DFT results

compound & space group & system & theory & remark & result \\
\hline
Al7BN8 & Cm & substitutional Eu impurity at the Al site, 4b position, fractional coordinates 0.34, 0.24, 0.17 & r²SCAN with HSE06 band edges & - & number of unpaired electrons per defect of charge +2 4; number of unpaired electrons per defect of charge +1 5; number of unpaired electrons per defect of charge 0 6; number of unpaired electrons per defect of charge -1 7 \\
BaAgScSe3 & P21/m & Sc vacancy & r²SCAN+rVV10 with HSE06 band edges & - & number of unpaired electrons per defect of charge -2 1; number of unpaired electrons per defect of charge -3 0.00 \\
NaW2O5(AsO4) & P212121 & W self-interstitial & r²SCAN with HSE06 band edges & further charges may be stable & number of unpaired electrons per defect of charge +6 0.00; number of unpaired electrons per defect of charge +5 1 \\
BaPtCl6 & C2/c & Na on Ba's site & r²SCAN+rVV10 with HSE06 band edges & further charges may be stable & number of unpaired electrons per defect of charge 0 1; number of unpaired electrons per defect of charge -1 0.00 \\
half-Heusler DyNiBi & - & Bi vacancy & r²SCAN with HSE06 band edges & - & number of unpaired electrons per defect of charge +1 0.00; number of unpaired electrons per defect of charge 0 1 \\
Ti2FePtSb2 & I-42d & O on Sb's site & r²SCAN with HSE06 band edges & - & number of unpaired electrons per defect of charge +1 2; number of unpaired electrons per defect of charge 0 1; number of unpaired electrons per defect of charge -3 0.00 \\
cesium rubidium cadmium hydride (CsRb2CdH5) & I4/mcm & substitutional Cr impurity at the Cd site & r²SCAN with HSE06 band edges & - & number of unpaired electrons per defect of charge +1 3; number of unpaired electrons per defect of charge 0 4; number of unpaired electrons per defect of charge -1 5 \\
gallium telluride (Ga2Te3) & Cc & substitutional Mn impurity at the Ga site, Wyckoff site 4a, x = 0, y = 0.09, z = 0 & r²SCAN+rVV10 with HSE06 band edges & further charges may be stable & number of unpaired electrons per defect of charge 0 4; number of unpaired electrons per defect of charge -1 5 \\